Calculated properties

SevenNet-0 (machine-learned potential) predicts that Nb2Ti3Ir [R-3m] has a volume of 17.4 Å³ per atom.
PBEsol+DMFT predicts that Ti₂TaC [P6₃/mmc, hexagonal] (under 5 GPa) has a largest lasting moment of a d shell in the paramagnet of 0.083 μB, a largest instantaneous moment of a d shell of 1.547 μB and a mass enhancement of the quasiparticles of 1.071.
PBE0 gives CoB [Pnma] a calculated band gap of 0.54 eV. As measured, it has a band gap of 0 eV (a metal, no gap).
r²SCAN+rVV10 gives TaNb₂Te₄S₂ [P3m1, trigonal] a states at the Fermi level of 0.61 per eV per atom.